DFT results

- Y4CBiSb (Cmcm): r2SCAN+rVV10 site moments (C) -0.05 μB
- tetragonal Cs₂AgF₄: DFT-r2SCAN site moments (Ag) 0.56 μB
- NiRh4 (I4/m): DFT-r2SCAN site moments (Ni) 0.88 μB, site moments (Rh) 0.24 μB
- Ag2Rh3O8 (C2/m): DFT-r2SCAN site moments (Ag) 0.06 μB
- rhombohedral Co₃TeO₈ (R3̄m, rhombohedral): r2SCAN+U+rVV10 site moments (Co) 0.18 μB
- tetragonal Li₂SrCoO₄ (I4̄2m, tetragonal): r2SCAN+U site moments (Co) 3.02 μB, site moments (O) 0.36 μB
- ZrCoNiGa (F-43m): DFT-r2SCAN site moments (Zr) -0.03 μB, site moments (Co) 1.49 μB, site moments (Ni) 0.62 μB
- tetragonal CeEuV₂O₈ (I4̄m2, tetragonal): DFT-r2SCAN site moments (Ce) 0.58 μB, site moments (Eu) 6.24 μB
- cubic Cs₂LiPuCl₆ (Fm3̄m, cubic): r2SCAN+rVV10 site moments (Pu) 4.66 μB
- orthorhombic V₂WFe (Pmma, orthorhombic): DFT-r2SCAN site moments (W) 0.23 μB, site moments (Fe) 2.35 μB
- monoclinic Rb₂KPuCl₆ (P2₁/c, monoclinic): r2SCAN+U site moments (Pu) 4.71 μB
- W3CrB4 (Amm2): DFT-r2SCAN site moments (Cr) 1.83 μB
- tetragonal CsRb₂NpF₈ (I4̄m2, tetragonal): DFT-r2SCAN site moments (Np) 1.80 μB
- orthorhombic Nb₂FeB₂ (Cmmm, orthorhombic): DFT-r2SCAN site moments (Nb) -0.08 μB, site moments (Fe) 2.44 μB
- tetragonal GdFe₂Ge₂ (I4/mmm, tetragonal): DFT-r2SCAN site moments (Gd) 7.07 μB, site moments (Fe) 2.73 μB, site moments (Ge) -0.08 μB
- rhombohedral Li₃Pu₃SnS₈ (R3̄m, rhombohedral): DFT-r2SCAN site moments (Pu) 4.70 μB, site moments (Sn) 0.04 μB
- Ag5RhBr12 (C2/m): r2SCAN+rVV10 site moments (Rh) 0.10 μB
- orthorhombic CoPt₂Cu (Pmmm, orthorhombic): DFT-r2SCAN site moments (Co) 2.25 μB, site moments (Pt) 0.26 μB, site moments (Cu) 0.05 μB
- KNiFe2Cl8 (C2/m): r2SCAN+U+rVV10 site moments (Ni) -1.65 μB, site moments (Fe) 3.69 μB
- monoclinic K₂NpSnBr₈ (P2/m, monoclinic): r2SCAN+U site moments (Np) 3.00 μB
- trigonal Fe₇Ni₂ (P3̄m1, trigonal): DFT-r2SCAN site moments (Ni) 1.07 μB
- Yb5Si3O12S (P63/m): DFT-r2SCAN site moments (S) 0.07 μB
- HfNi4Pt (F-43m): DFT-r2SCAN site moments (Hf) -0.08 μB, site moments (Ni) 0.36 μB, site moments (Pt) 0.11 μB
- KNa4Ag3F12 (Im-3): DFT-r2SCAN site moments (Ag) 0.37 μB, site moments (F) 0.07 μB